Computed values

trigonal HfMoSeTe3 [P3m1]
functional: rev-vdW-DF2
volume of the unit cell (Z = 1): 157.6 Å³
volume per atom: 26.26 Å³

tetragonal KAuI2 [P4/mbm]
functional: PBEsol
volume of the conventional unit cell (8 atoms): 309.3 Å³

rhombohedral HgZnSe2 [R3m]
functional: Stillinger-Weber (force field)
volume of the unit cell (hexagonal axes): 303.3 Å³
number of formula units Z: 3

orthorhombic ordered GaP0.75Sb0.25 [Amm2]
functional: r²SCAN
volume of the conventional unit cell (16 atoms): 356.3 Å³

YAuO2 [P63/mmc]
functional: r²SCAN
unit-cell volume (Z = 2): 132.0 Å³
volume per atom: 16.50 Å³

trigonal SnCdTe2 [P3m1]
functional: vdW-DF3-opt2
volume of the conventional unit cell (8 atoms): 292.8 Å³
volume per atom: 36.60 Å³

tetragonal Zr2Se [P4/nmm]
functional: PET-OMAD-S (machine-learned potential)
volume of the conventional unit cell (Z = 2): 123.7 Å³

zinc blende CuCl
functional: PBE+D3(BJ)
cell volume (8 atoms): 153.5 Å³
volume per atom: 19.19 Å³

alpha-Fe2O3 [R-3c]
functional: PBE
unit cell volume (hexagonal axes, Z = 6): 301.2 Å³

orthorhombic CuGeO3
functional: HSE06
conventional cell volume: 131.6 Å³
number of atoms in the cell: 10
volume per atom: 13.16 Å³

monoclinic RbCo3O6 [C2/m]
functional: r²SCAN
unit cell volume: 269.5 Å³
number of formula units Z: 2

Cu2Cd Laves phase [P6_3/mmc]
functional: r²SCAN
volume of the unit cell (Z = 4): 171.5 Å³

cubic CuAlGe [F-43m]
functional: r²SCAN
conventional cell volume: 199.4 Å³
number of atoms in the cell: 12

monoclinic YGaI4 [C2/m]
functional: vdW-DF3-opt1
cell volume: 465.1 Å³
number of atoms in the cell: 12

spinel-type K2Cd(CN)4
functional: LAK
unit cell volume: 2097 Å³
number of formula units Z: 8

orthorhombic AgAsS [Pnma]
functional: r2SCAN+rVV10
cell volume V (Z = 4): 275.5 Å³

monoclinic Gd2RuO5 [P2_1/c]
functional: r²SCAN
unit cell volume (32 atoms): 384.6 Å³

hexagonal FeB2 [P6/mmm]
functional: PBEsol
cell volume V (3 atoms): 21.17 Å³

cubic HgGa2O4 [Fd-3m]
functional: r2SCAN+rVV10
unit cell volume: 650.7 Å³
number of formula units Z: 8

CuBiSe2 [R-3m]
functional: PBEsol
cell volume (hexagonal axes, 12 atoms): 258.6 Å³

La6(NH2)2As5 [C2/m]
functional: r2SCAN+D4
unit-cell volume (Z = 2): 738.5 Å³

tetragonal Sr2Cu4SnAs3 [P-4m2]
functional: r²SCAN
volume of the unit cell (10 atoms): 194.0 Å³

rhombohedral Ru4C3Si [R3]
functional: PET-OMat-S (machine-learned potential)
volume of the unit cell (hexagonal axes, Z = 3): 286.5 Å³
volume per atom: 11.94 Å³

trigonal WMoN2 [P-3m1]
functional: PET-OMAD-S (machine-learned potential)
volume of the conventional unit cell: 39.54 Å³
number of formula units Z: 1

rhombohedral Sn4Bi2Sb [R-3m]
functional: r2SCAN+rVV10
unit cell volume (hexagonal axes): 634.2 Å³
number of atoms in the cell: 21

orthorhombic CoCd3O4 [Pmmm]
functional: r²SCAN
cell volume: 97.58 Å³
number of atoms in the cell: 8

orthorhombic Ba3Sr4Ge13 [Cmcm]
functional: r²SCAN
cell volume V: 2165 Å³
number of formula units Z: 4
volume per atom: 27.06 Å³

Pb4SnTe5 [I4/mmm]
functional: PBEsol
cell volume: 657.5 Å³
number of atoms in the cell: 20
volume per atom: 32.87 Å³

cubic NbRuBi [F-43m]
functional: LDA
cell volume V (Z = 4): 236.1 Å³

monoclinic WMo3SSe7 [Pm]
functional: GFN1-xTB (tight binding)
remark: doubtful: it relaxed to a cell whose proportions differ from the given one's by over 8%
unit cell volume: 233.2 Å³
number of formula units Z: 1

orthorhombic ZrGeTe4 [Cmc2_1]
functional: PBE0
unit cell volume (24 atoms): 757.9 Å³

tetragonal Rb2CdGeSe4 [I-4]
functional: r²SCAN
volume of the unit cell: 520.0 Å³
number of formula units Z: 2